BaTe2(100)/BaMg2Bi2(10-11) interface by r²SCAN+rVV10 → ideal work of separation 0.526 J/m², smallest cross-interface atomic separation 2.80 angstrom, interface dipole 0.348 eV
NaSi2N3 (Cmc21), at 600 K by r2SCAN → frequency ω at which the normalized cumulative κL reaches 50% 106 cm-1, frequency ω at which the normalized cumulative κL reaches 90% 407 cm-1